Calculated properties

At the DFT-r2SCAN level, orthorhombic Cs<sub>7</sub>Au<sub>5</sub>O<sub>2</sub> (Immm) shows a shortest Au–O bond length of 2.01 Å, a shortest Cs–O bond length of 2.82 Å and a shortest Cs–Au bond length of 3.60 Å. At the DFT-r2SCAN level, monoclinic Na<sub>2</sub>PtH<sub>8</sub> (C2/m) shows a closest H–H contact distance of 0.74 Å, a shortest Pt–H bond length of 1.63 Å and a shortest Na–H bond length of 2.42 Å. At the r2SCAN+rVV10 level, monoclinic Cs<sub>6</sub>Ho<sub>21</sub>Te<sub>34</sub>Cl (C2/m) shows a shortest Ho–Te bond length of 2.92 Å and a shortest Cs–Cl bond length of 3.53 Å. According to r2SCAN+rVV10, USe₂Cl (Cmcm) has a shortest U–Cl bond length of 2.72 Å and a shortest U–Se bond length of 2.83 Å. At the DFT-r2SCAN level, monoclinic Ca<sub>3</sub>PdPt (P2<sub>1</sub>/c) shows a closest Pt–Pt contact distance of 2.79 Å, a shortest Ca–Pt bond length of 2.88 Å, a closest Pd–Pd contact distance of 2.89 Å and a shortest Ca–Pd bond length of 2.93 Å. At the DFT-r2SCAN level, tetragonal CrNi<sub>12</sub>Sb<sub>3</sub> (P4/mmm) shows a shortest Cr–Ni bond length of 2.50 Å, a closest Ni–Ni contact distance of 2.50 Å and a shortest Ni–Sb bond length of 2.58 Å. At the DFT-r2SCAN level, Y2MgPt4Ga3 (P-4m2) shows a shortest Pt–Ga bond length of 2.47 Å, a shortest Mg–Pt bond length of 2.64 Å and a shortest Y–Pt bond length of 3.11 Å. According to DFT-r2SCAN, rhombohedral CaScIn<sub>4</sub>O<sub>8</sub> (R3m) has a shortest Sc–O bond length of 2.10 Å, a shortest In–O bond length of 2.17 Å and a shortest Ca–O bond length of 2.23 Å. At the r2SCAN+U level, triclinic Sr<sub>5</sub>La<sub>3</sub>Mn<sub>4</sub>W<sub>4</sub>O<sub>24</sub> (P1) shows a shortest W–O bond length of 1.90 Å, a shortest Mn–O bond length of 2.10 Å, a shortest La–O bond length of 2.39 Å and a shortest Sr–O bond length of 2.48 Å. According to r2SCAN+rVV10, triclinic C<sub>11</sub>H<sub>9</sub>FN<sub>2</sub>O<sub>2</sub> (P-1) has a shortest H–N bond length of 1.04 Å, a shortest C–H bond length of 1.08 Å, a shortest C–O bond length of 1.23 Å, a shortest C–F bond length of 1.34 Å, a closest C–C contact distance of 1.35 Å and a shortest C–N bond length of 1.37 Å. At the DFT-r2SCAN level, hexagonal Y<sub>3</sub>Mg<sub>3</sub>CuSi<sub>2</sub> (P-62m) shows a shortest Mg–Cu bond length of 2.75 Å, a shortest Mg–Si bond length of 2.78 Å and a shortest Y–Cu bond length of 2.99 Å. According to DFT-r2SCAN, orthorhombic Ba<sub>4</sub>AgCuO<sub>6</sub> (Cmcm) has a shortest Cu–O bond length of 1.84 Å, a shortest Ag–O bond length of 2.10 Å and a shortest Ba–O bond length of 2.59 Å. According to r2SCAN+rVV10, rhombohedral Li<sub>3</sub>YTe<sub>3</sub> (R-3) has a shortest Li–Te bond length of 2.74 Å and a shortest Y–Te bond length of 3.08 Å. According to DFT-r2SCAN, trigonal Ba<sub>3</sub>CaGe<sub>2</sub>O<sub>8</sub> (P-3m1) has a shortest Ge–O bond length of 1.72 Å, a shortest Ca–O bond length of 2.29 Å and a shortest Ba–O bond length of 2.43 Å. At the r2SCAN+rVV10 level, orthorhombic CH<sub>3</sub>CsN<sub>2</sub>O (P2<sub>1</sub>2<sub>1</sub>2<sub>1</sub>) shows a shortest N–H bond length of 1.02 Å, a shortest C–O bond length of 1.28 Å and a shortest Cs–O bond length of 2.96 Å. According to r2SCAN+U, triclinic Cr<sub>3</sub>W(PO<sub>4</sub>)<sub>6</sub> (P1) has a shortest P–O bond length of 1.50 Å, a shortest Cr–O bond length of 1.83 Å and a shortest W–O bond length of 1.88 Å.